Calculated properties

compound	space group	theory	remark	Yb spin moment [Bohr magnetons]
K6Yb3P5S20	C2/c	revPBE+D3	it relaxed far from the starting structure	0.60